According to PET-OMat-S (machine-learned potential), tetragonal Ru4CoPt3Al8 in #139 has a volume of the conventional unit cell (Z = 2) of 434.7 Å³.
According to MS-B86bl, orthorhombic Ni2CuAl in #47 has a unit-cell volume of 45.28 Å³, a number of atoms in the cell of 4 and a volume per atom of 11.32 Å³.
According to DFT (r2SCAN), orthorhombic CaY2S4 in #62 has a unit cell volume (Z = 4) of 663.9 Å³ and a volume per atom of 23.71 Å³.
At the MACE-MPA-0 (machine-learned potential) level, tetragonal CaCu2O2 in #141 shows a volume of the unit cell (Z = 4) of 271.8 Å³.
At the DFT (r2SCAN) level, inverse spinel Mg2SnO4 in #74 shows a unit cell volume (Z = 4) of 323.1 Å³.
According to DFT-PBEsol, rhombohedral ordered Mg0.5Zn0.5O in #166 has a unit-cell volume (hexagonal axes, 12 atoms) of 114.5 Å³.
According to MACE-MPA-0 (machine-learned potential), SrInSn in Pnma has a conventional cell volume (Z = 4) of 375.4 Å³.
According to DFT (r2SCAN), monoclinic CuHg2InSe4 in #8 has a cell volume (Z = 2) of 431.0 Å³ and a volume per atom of 26.94 Å³.
At the DFT-PBE level, monoclinic Pt9Au3Cd4 in #6 shows a unit cell volume of 270.9 Å³, a number of formula units Z of 1 and a volume per atom of 16.93 Å³.
According to TM, AlB2-type NbB2 in P6/mmm has a unit-cell volume of 27.37 Å³ and a number of atoms in the cell of 3.
According to DFT (r2SCAN), rhombohedral Ti3Ni16Ru4P6 in #160 has a unit-cell volume (hexagonal axes) of 1029 Å³ and a number of formula units Z of 3.
At the r2SCAN+rVV10 level, cubic Cs4AuI3 in #221 shows a unit cell volume (Z = 1) of 435.4 Å³.
At the DFT-PBE level, RuCoAl4 in I4/mmm shows a unit cell volume (12 atoms) of 193.0 Å³ and a volume per atom of 16.09 Å³.
At the DFT (r2SCAN) level, tetragonal ZrTaNb4Sn2 in #115 shows a volume of the conventional unit cell of 153.7 Å³ and a number of atoms in the cell of 8.
At the DFT-PBE level, monoclinic PdNi3 in #12 shows a cell volume of 193.6 Å³ and a number of atoms in the cell of 16.
According to r2SCAN+rVV10, monoclinic Ti6TeS in #6 has a unit cell volume of 399.0 Å³ and a number of formula units Z of 3.